DFT results

SrCdCo2F8 [Cmmm] was studied in r2SCAN+U, where its formation energy per atom equals -2.79 eV per atom.
Within r2SCAN shifted to the HSE06 gap, monoclinic KNp(AsO$_{4}$)$_{2}$ [C2/m] is found to have an optical absorption edge at 1 μm⁻¹ (direct transitions only) of 2.98 eV, a theoretical excess of the optical onset over the energy gap of 0.03 eV, an optical absorption edge at 10 μm⁻¹ (direct transitions only) of 3.25 eV, a coefficient of direct absorption for 589 nm light of 0.00 per μm and a limiting efficiency of a 0.5-micrometre-thick solar cell based on the direct absorption spectrum of 4.3 %.
Within r2SCAN with HSE06 band edges, Ga on Al's site in wurtzite AlN [P63mc] (in the growth that favours it most) is found to have a defect formation energy at the valence band maximum (q = 0) of 0.10 eV and a defect formation energy at the valence band maximum (q = -2) of 12.16 eV.
A N atom occupying an O lattice site (N$_{O}$) in trigonal Cu$_{2}$ScGaO$_{4}$ [P$\bar{3}$m1] (site 2d at 1/3 2/3 0.42) was studied in DD-RSH-CAM (remark: further charges may be stable), where its trap level E$_{t}$ − E$_{v}$ (0/−1) equals 1.79 eV and its trap depth E$_{c}$ − E$_{t}$ (0/−1) equals 1.48 eV.
Within r2SCAN, triclinic Ti$_{3}$Po$_{2}$O$_{10}$ [P1] is found to have a shear modulus G of 40 GPa and an E of 103 GPa.
A Si atom occupying a Ga lattice site (Si$_{Ga}$) in monoclinic GaNbO$_{4}$ (gallium niobate) [C2/m] was studied in r2SCAN with HSE06 band edges (remark: further charges may be stable), where its FWHM at room temperature of the luminescence from hole capture by a centre of charge 0 equals 0.68 eV.
Within PBEsol, with HSE06's band energies, chalcopyrite silver aluminum selenide is found to have a share of electron resistivity from LA and TA phonon scattering (nearest 5%) of 5 %, an electron momentum relaxation time of 61 fs, a μ$_{e}$ (best axis, full e–ph matrix elements) of 650 cm² V⁻¹ s⁻¹, an absolute value of the Seebeck coefficient S at n = 10¹⁸ cm⁻³ (n-type, same model) of 240 μV/K, a m*$_{DOS}$ (electrons, HSE06 bands) of 0.17 m_e and a basal-plane electron mobility (tetragonal, trigonal or hexagonal crystal) of 580 cm² V⁻¹ s⁻¹.
Within r2SCAN, tetragonal SrCa$_{2}$PN [P4/mmm] is found to have a bulk modulus B$_{0}$ of 63 GPa.